Computed values

1. Al3AuSc6 (space group P2_1/m): r2SCAN meta-GGA net μ_spin (SOC) 1.00 μB per formula unit
2. GaNi5As2 (space group Immm): r2SCAN meta-GGA CIELAB lightness L* 79, a* value 3, colour coordinate b* 10, chroma in the CIE L*a*b* colour space 10